First-principles data

HSE06 hybrid DFT run on Ca1 Sn1 Zn1 (space group P6_3/mmc) finished: calculated Eg (with SOC) = 0.00 eV
r2SCAN meta-GGA run on ordered Ta0.8Nb0.2W (space group P4/mmm) finished: calculated Eg (with SOC) = 0.00 eV
r2SCANh run on ordered Mg0.9375Zn0.0625Se0.5S0.5 (space group Fmm2) finished: calculated Eg (with SOC) = 3.84 eV, ρ_calc = 2.83 g/cm³, energy above the convex hull of competing phases = 30 meV atom⁻¹
r2SCAN meta-GGA run on Mo14 W1 Zr1 (space group Cmmm) finished: calculated Eg (with SOC) = 0.00 eV
r2SCAN meta-GGA run on Ag4 Ba3 Sn4 (space group Immm) finished: calculated Eg (with SOC) = 0.00 eV
HSE06 hybrid DFT run on ordered ZrAsTe0.5S0.5 (space group Imm2) finished: calculated Eg (with SOC) = 0.00 eV
HSE06 hybrid DFT run on La2Sn1.8Zr0.2O7 (space group Fd-3m), chemically disordered alloy finished: calculated Eg (with SOC) = 4.60 eV
r2SCAN meta-GGA run on Sr2Pt4AgAs3 (space group P-4m2) finished: calculated Eg (with SOC) = 0.00 eV
r2SCAN meta-GGA run on ScPt2B (space group P6222) finished: calculated Eg (with SOC) = 0.00 eV
HSE06 hybrid DFT run on CuSnOS (space group P4/nmm) finished: calculated Eg (with SOC) = 0.00 eV
r2SCAN meta-GGA run on Cd1 Mn1 S4 Sn1 (space group Imma) finished: calculated Eg (with SOC) = 0.00 eV
r2SCAN meta-GGA run on Ca2 Ir1 Pt1 Zn1 (space group Imm2) finished: calculated Eg (with SOC) = 0.00 eV
r2SCAN meta-GGA run on Bi1 Zr7 (space group Fm-3m) finished: calculated Eg (with SOC) = 0.00 eV
HSE06 hybrid DFT run on SiS0.222Se1.778 (space group Ibam), chemically disordered alloy finished: calculated Eg (with SOC) = 2.73 eV, calculated minimum direct band gap = 2.97 eV, calculated Eg bowing factor = 0.43 eV
r2SCAN+rVV10 run on NaLiSn2Se4 (space group Fmm2) finished: calculated Eg (with SOC) = 0.00 eV
r2SCAN meta-GGA run on Ca2 Ge4 Ir3 Zn1 (space group P-4m2) finished: calculated Eg (with SOC) = 0.00 eV